Calculated properties

La3Ag4In2 (space group C2/m) was studied in DFT-r2SCAN (remark: metallic, and in good metals electrons carry most of the heat), where its B/G ratio equals 3.12, its longitudinal speed of sound equals 3.30 km/s, its transverse sound velocity equals 1.56 km/s, its average speed of sound equals 1.76 km/s, its Θ_D equals 177 K and its amorphous limit of the lattice thermal conductivity equals 0.41 W/m-K.
Within DFT-r2SCAN, CaInMgZn (space group #216) is found to have an interband part of Im ε(ω) at a photon energy of 0.5 eV of 17, an interband part of Im ε(ω) at a photon energy of 0.75 eV of 35, an interband part of Im ε(ω) at a photon energy of 1 eV of 47, an interband part of Im ε(ω) at a photon energy of 1.25 eV of 58, an interband part of Im ε(ω) at a photon energy of 1.5 eV of 31 and an interband part of Im ε(ω) at a photon energy of 2 eV of 15.
Mn2NbTi (space group #225) (double counting: fixed, bands: r2scan, kelvin: 600) was studied in r²SCAN+DMFT at 600 K with a fixed double counting, where its magnetic-ion share of the DMFT DOS at the gap edge where that share is smaller (0 if gapless or if a wide band sets the gap) equals 0.00 %.
Bi2CoO6Sn (space group #14) was studied in DFT-HSE06, where its max abs(m) in Co atomic spheres equals 2.64 μB.
Tb4YN3 (space group R3m) was studied in DFT-r2SCAN (remark: 4f moments left out), where its max. atomic moment equals 0.26 μB, its magnetisation μ_0M equals 0.00 T, its magnitude of the spin polarization at the Fermi level equals 0.00 % and its energy advantage of parallel spin alignment over the best alternative arrangement equals -8 meV per magnetic atom.
Within DFT-HSE06, MgPb2S3 (space group #156) is found to have a calculated density of 4.868 g/cm^3, a mean distance to the closest neighbouring atom of 2.639 Å, a cell parameter a of 4.152 Å, a unit cell dimension c of 24.44 Å and an average Pb-site bond length (4 nearest neighbors) of 2.874 Å.
PbFI on MoO3 was studied in HSE06 with r²SCAN's spin-orbit shift (remark: unreliable, as it has next to no gap), where its calculated bandgap of the bottom layer equals 3.04 eV and its calculated bandgap of the top layer equals 2.77 eV.
Within r²SCAN shifted to the HSE06 gap, RbYS4 (space group P4/nbm) is found to have a refractive index perpendicular to the c axis at 589 nm of 2.54 and a refractive index n_c at 589 nm of 2.16.
Within HSE12s, Rh substituting for Ir in Y2Ir3Zn (space group R-3m) (1 in 12) is found to have a N(E) within ~0.4 eV of E_F of 0.509 states/eV per atom.
Within r²SCAN with HSE06 band edges, O9Pb3Ti2Zr (space group #25) (remark: only lower bounds) is found to have a p-type doping limit above the VBM of 0.72 eV and a depth of the n-type pinning level below E_C of 0.98 eV.
B4ErMo(010) (space group #55) (B termination above B and Er, from the bulk band edges) was studied in DFT-HSE06 (remark: 4f levels left out), where its E_vac − E_VBM equals 4.8 eV.
Within DFT-r2SCAN, Bi2Pt5 (space group #15) is found to have a Pt–Pt nearest-neighbor distance of 2.69 Å and a minimum platinum–bismuth bond distance d_min of 2.73 Å.